Computed values

When tetragonal IrIn5 (I4/mcm, no. 140) is calculated with DFT (r2SCAN), the L* is 83, the color coordinate a* is -1, the colour coordinate b* is 2 and the C*ab is 3.
We ran DFT (r2SCAN) on tetragonal Y3Rh5Si2 (P4/mbm, no. 127) and found that its mean Bader atomic volume of yttrium is 14.5 Å³, its mean Bader atomic volume of rhodium is 21.7 Å³ and its mean Bader atomic volume of silicon is 11.2 Å³.